Ca2Au2AsP [P-6m2]; r²SCAN; Re εr at 633 nm wavelength 19; absorptive part ε2 of the complex permittivity for 633 nm light 17
hexagonal Ga3 Ir1 Mg3 Pd2 [P-62m]; r²SCAN; Re εr at 633 nm wavelength -12; absorptive part ε2 of the complex permittivity for 633 nm light 14
orthorhombic Cu1 Sc2 Zn5 [Cmcm]; r²SCAN; Re εr at 633 nm wavelength -10; absorptive part ε2 of the complex permittivity for 633 nm light 11
CaMg6Zr [P-6m2]; r²SCAN; Re εr at 633 nm wavelength -4.0; absorptive part ε2 of the complex permittivity for 633 nm light 14
tetragonal In1 La5 S4 [I4/m]; r2SCAN+rVV10; Re εr at 633 nm wavelength -1.2; absorptive part ε2 of the complex permittivity for 633 nm light 7.3
orthorhombic Pt5 Sc3 [Cmmm]; r²SCAN; Re εr at 633 nm wavelength -1.6; absorptive part ε2 of the complex permittivity for 633 nm light 20
tetragonal Ge1 Pd3 [I4/mcm]; r²SCAN; Re εr at 633 nm wavelength -3.3; absorptive part ε2 of the complex permittivity for 633 nm light 29
orthorhombic Ca1 P2 Pd5 [Immm]; r²SCAN; Re εr at 633 nm wavelength -1.1; absorptive part ε2 of the complex permittivity for 633 nm light 14
tetragonal Al1 Ca2 La1 O1 [P4/mmm]; r²SCAN; Re εr at 633 nm wavelength 3.3; absorptive part ε2 of the complex permittivity for 633 nm light 16
trigonal Ir2 Ru1 [P-3m1]; r²SCAN; Re εr at 633 nm wavelength -27; absorptive part ε2 of the complex permittivity for 633 nm light 42
monoclinic Nb1 Ni2 Se2 Te1 [P2_1/m]; r2SCAN+rVV10; Re εr at 633 nm wavelength 8.6; absorptive part ε2 of the complex permittivity for 633 nm light 14
Ag4InP10 [R3m]; r²SCAN; Re εr at 633 nm wavelength 12; absorptive part ε2 of the complex permittivity for 633 nm light 5.7